LiAlI4 [I-4, no. 82]; r2SCAN; cell volume V: 496.2 Å³; number of formula units Z: 2
Sc3TiO [Pm-3m, no. 221]; r2SCAN (remark: not the ground state); cell volume V: 89.43 Å³; number of formula units Z: 1
LaCuAl4Si2 [P4/mmm, no. 123]; PBEsol; cell volume V: 141.7 Å³; number of atoms in the cell: 8
RbNiAsO4 [R-3, no. 148]; PBE+U; cell volume V (hexagonal axes, Z = 6): 673.7 Å³
Al3TaN4 [P3m1, no. 156]; r2SCAN; cell volume V (Z = 2): 168.6 Å³; volume per atom: 10.54 Å³
hexagonal close-packed Ta; optB88-vdW; cell volume V (2 atoms): 37.31 Å³
Li2In2GeS6 [Cc, no. 9]; r2SCAN0; cell volume V: 1002 Å³; number of atoms in the cell: 44
HgZnSeTe [R3m, no. 160]; Stillinger-Weber (force field); cell volume V (hexagonal axes): 338.7 Å³; number of formula units Z: 3
FeNiTe2 [P-3m1, no. 164]; PBEsol; cell volume V: 68.35 Å³; number of atoms in the cell: 4
Mg2BN2Br [C2/c]; HSE06; cell volume V (Z = 4): 370.8 Å³; volume per atom: 15.45 Å³
Ta3Al [Cmcm, no. 63]; r2SCAN; cell volume V (Z = 4): 276.8 Å³
zinc-blende CdSe; MACE-MPA-0 (machine-learned potential); cell volume V: 242.4 Å³; number of formula units Z: 4
TiMo4 [Fmmm]; WC; cell volume V: 310.6 Å³; number of formula units Z: 4; volume per atom: 15.53 Å³
Zr3Co4Ge4 [Immm, no. 71]; HSE06; cell volume V: 321.7 Å³; number of formula units Z: 2
ZrNiCuAl [P-6m2]; PBEsol; cell volume V (Z = 2): 117.1 Å³; volume per atom: 14.64 Å³
RuPdSi [P4/nmm, no. 129]; MS-PBEl (remark: doubtful: it relaxed to a cell whose proportions differ from the given one's by over 8%); cell volume V (Z = 2): 86.46 Å³
LaCo3B4O12 [R32, no. 155]; PBEsol; cell volume V (hexagonal axes, 60 atoms): 550.4 Å³
Ti3Co4Rh [R-3m, no. 166]; PET-OMat-S (machine-learned potential); cell volume V (hexagonal axes, Z = 3): 306.9 Å³
Ba5Mg [Cmmm, no. 65]; r2SCAN; cell volume V (12 atoms): 667.2 Å³; volume per atom: 55.60 Å³
CaV3O6 [P21/c, no. 14]; r2SCAN+U; cell volume V: 862.4 Å³; number of atoms in the cell: 80
NaBiS2 [R-3m]; LDA; cell volume V (hexagonal axes): 275.5 Å³; number of atoms in the cell: 12; volume per atom: 22.96 Å³
C10H2F4O2Se [P-1, no. 2]; PBEsol+D3(BJ); cell volume V: 432.6 Å³; number of atoms in the cell: 38
BaLa3SbTe3 [R3m, no. 160]; r2SCAN+rVV10; cell volume V (hexagonal axes): 863.0 Å³; number of formula units Z: 3
Rb4Ge(P2S6)2 [C2/c, no. 15]; PBEsol; cell volume V (84 atoms): 2302 Å³; volume per atom: 27.40 Å³